copper thiophosphate [I-42m, tetragonal]
functional: r²SCAN
remark: signs depend on the cell's orientation
second-harmonic coefficient (d14): -22.7 pm/V